At the r2SCAN meta-GGA level, GeTcO₄ (space group I4₁md, No. 109) shows a largest altermagnetic splitting of 0.80 eV, a mean altermagnetic splitting of 0.162 eV and a lead of the best altermagnetic order over the best other of 20.4 meV per magnetic atom.